First-principles data

AgScP2Se6 [P-31c], Ag vacancy, in the growth that favours it most
functional: r2SCAN+rVV10 with HSE06 band edges
remark: From another starting structure this defect rearranged the whole cell, so a lower form exists, its energies are upper limits, and its levels may be wrong
formation energy with Fermi level in mid gap: -0.65 eV

Al₃AgAs₂Se₂ [P4̄m2], As antisite on the Al site (AsAl), 1d (0, 0, 0.5), growth limit minimizing the defect's ΔHf
functional: r2SCAN with HSE06 band edges
remark: further charges may be stable
formation energy with Fermi level in mid gap: 1.48 eV

CaSi₂O₅ [P1̄], substitutional F on the O site (FO), Wyckoff position 2i (0.07, 0.2, 0.39), at the chemical potential limit that most favours the defect
functional: r2SCAN with HSE06 band edges
formation energy with Fermi level in mid gap: 0.41 eV

Ti₂Nd₂O₅S₂ [I4/mmm], interstitial H atom (Hᵢ), under the most favorable growth conditions for the defect
functional: r2SCAN with HSE06 band edges
formation energy with Fermi level in mid gap: 0.85 eV

α-V2O5 [Pmmn], O vacancy, site 4e at 0.25 0.1 0.49, in the growth that favours it most
functional: r2SCAN+rVV10 with HSE06 band edges
remark: further charges may be stable
formation energy with Fermi level in mid gap: -0.56 eV

SrZnF4 [I41/a], S on F's site, in the growth that favours it most
functional: r2SCAN with HSE06 band edges
remark: further charges may be stable
formation energy with Fermi level in mid gap: 2.45 eV

orpiment (As2S3) [P21/c], Ge on As's site, site 4e at 0.38 0.18 0.01, in the growth that favours it most
functional: r2SCAN+rVV10 with HSE06 band edges
formation energy with Fermi level in mid gap: 0.89 eV

MgCN₂ [R3̄m], missing Mg atom (VMg), under the most favorable growth conditions for the defect
functional: r2SCAN with HSE06 band edges
remark: further charges may be stable
formation energy with Fermi level in mid gap: 3.29 eV